Computed values

When scheelite-type KIO₄ is calculated with DFT (r2SCAN), the enthalpy of formation is -0.8 eV per atom. Measurements on KIO4 (I41/a) find a formation enthalpy of -467.2 kJ/mol (298 K). We ran DFT (r2SCAN) on Zn₄GaPS₄ (I4̄) and found that its enthalpy of formation is -0.8 eV per atom. When CsZnP (P6₃/mmc) is calculated with DFT-PBE, the enthalpy of formation is -0.4 eV per atom. We ran r2SCAN+rVV10 on Tl5Se2Cl (I4/mcm) and found that its enthalpy of formation is -0.6 eV per atom. Experimentally, Tl5Se2Cl (phase not stated) has a formation enthalpy of -421.6 kJ/mol (298 K, EMF). When FeWCl5 (C2/m) is calculated with r2SCAN+U, the enthalpy of formation is -1.1 eV per atom. When K₃BiO₄ (P1̄) is calculated with DFT-PBE, the enthalpy of formation is -1.3 eV per atom. We ran DFT (r2SCAN) on KLaS₂ (R3̄m) (remark: doubtful: it includes the strain energy of another functional's geometry) and found that its enthalpy of formation is -2.2 eV per atom. We ran r2SCAN+rVV10 on CdZrO3 (R-3) and found that its enthalpy of formation is -2.8 eV per atom. We ran DFT (r2SCAN) on YAlB4 (Cmmm) and found that its enthalpy of formation is -0.5 eV per atom. We ran DFT (r2SCAN) on Sr₂Ir₃Cu₇ (P6/mmm) and found that its enthalpy of formation is -0.1 eV per atom. When NbOIBr (C2) is calculated with r2SCAN+rVV10, the enthalpy of formation is -1.6 eV per atom. When Co2CrBr6 (Pc) is calculated with r2SCAN+U+rVV10, the enthalpy of formation is -0.7 eV per atom.